formula & space group & method & remark & heat of formation [eV atom⁻¹] & observed \\
\hline
Cd4 S3 Te1 & P4̄3m & DFT (r2SCAN) & - & -0.7 & - \\
Cr3 Ge2 Ta3 & R32 & PET-OMat-S (machine-learned potential) & - & -0.1 & - \\
C24H15AsF6O8S8 & P-1 & PBEsol+D3(BJ) & doubtful: it includes the strain energy of another functional's geometry & -0.4 & - \\
K1 N9 Na2 & C2/m & RPA@r2SCAN & doubtful: it includes the strain energy of another functional's geometry & 0.0 & - \\
Ag1 Li2 Na1 O4 Zr1 & Cm & DFT (r2SCAN) & - & -2.2 & - \\
Ba3 Bi2 O1 & Cmcm & r2SCAN+rVV10 & - & -1.7 & - \\
Cs2 H6 O6 Pb1 & R3̄ & DFT (r2SCAN) & - & -1.2 & - \\
Cu16 Hg7 Re1 S8 Si8 Te24 & Cm & DFT (r2SCAN) & - & -0.2 & - \\
Ba1 Cu2 O8 Sr1 & P1 & LAK & doubtful: it includes the strain energy of another functional's geometry & -1.4 & - \\
MgCePt2P2 & P-3m1 & r2SCAN+rVV10 & - & -1.1 & - \\
C1 N1 Si1 W1 & P3m1 & DFT (PBEsol) & - & -0.1 & - \\
Al2 Bi1 In1 Se6 & C2/c & r2SCAN+rVV10 & - & -0.7 & - \\
Ca1 Ge8 Mn4 O4 S24 Sr7 & Cm & DFT (r2SCAN) & - & -1.5 & - \\
Mo1 S3 & C2 & r2SCAN+rVV10 & - & -0.7 & Mo1 S3 (phase not stated): formation enthalpy -61 kcal/mol (298 K) \\
rhombohedral SbI₃ & R3̄ & DFT (PBE) & - & -0.4 & formation enthalpy -100 kJ/mol (298 K) \\
B1 LaN & - & r2SCANh & - & -1.5 & formation enthalpy -71.5 kcal/mol (298 K) \\
Cd1 Cu1 Mn2 & F4̄3m & RPA@PBEsol & doubtful: it includes the strain energy of another functional's geometry & 0.1 & - \\
Al2 C2 Ca1 & P3̄m1 & DFT-LDA & - & -0.3 & - \\
Y₃CmZr₄O₁₄ & R3̄m & DFT (r2SCAN) & - & -3.7 & - \\
Ca1 Cd2 Sr1 & Fm3̄m & hybrid DFT (HSE06) & - & -0.3 & - \\
epsilon-VO(PO₄) & Cc & DFT (r2SCAN) & - & -2.4 & VO(PO4) (phase not stated): formation enthalpy -1658.5 kJ/mol, or -2.4556 eV/atom (298 K) \\
Al1 Hf1 Ni6 & P4/mmm & DFT (r2SCAN) & - & -0.5 & - \\
Au4 Ca5 Ge1 & P4/mmm & DFT (r2SCAN) & - & -0.8 & - \\
Bi2SeS2 & R3m & r2SCAN+rVV10 & - & -0.4 & - \\